Computed values

monoclinic WO3 [P2_1/c], W vacancy, site 4e at 0.47 0.53 0.72 by HSE06 hybrid DFT → (-1/-2) thermodynamic transition level above the valence band edge 1.90 eV, (-1/-2) thermodynamic transition level below the conduction band edge 1.00 eV, (-2/-6) thermodynamic transition level above the valence band edge 2.19 eV, (-2/-6) thermodynamic transition level below the conduction band edge 0.71 eV
cesium magnesium zinc arsenide CsMg3ZnAs3 [Pmm2] by r²SCAN+rVV10 shifted to the HSE06 gap → calculated absorption onset relative to the band gap 0.20 eV, threshold energy for direct absorption of 10 per micrometer 2.82 eV, direct optical absorption coefficient α at λ = 589 nm 2.9 per μm, maximum theoretical PV efficiency for a 0.5-micrometer-thick absorber (direct absorption only) 21.6 %
Th-Mg compound Th6Mg23 [Fm-3m], (111) surface plane, outermost layer 3 Mg, subsurface Mg and, on the other side, outermost layer 3 Th, subsurface 3 Mg by r2SCAN meta-GGA → mean E_surf 0.94 J/m2, mean tensile surface stress τ (in-plane average) 0.1 N/m
Rb2LiVO4 [Cmc21] by r2SCAN meta-GGA → one-dimensional rms displacement of Rb atoms at 0 K 0.053 Å, one-dimensional rms displacement of Li atoms at 0 K 0.082 Å, one-dimensional rms displacement of V atoms at 0 K 0.044 Å, one-dimensional rms displacement of O atoms at 0 K 0.070 Å